r²SCAN gives Zn3Ge (P6_3/mmc, hexagonal) a unit cell volume (8 atoms) of 127.7 Å³ and a volume per atom of 15.96 Å³.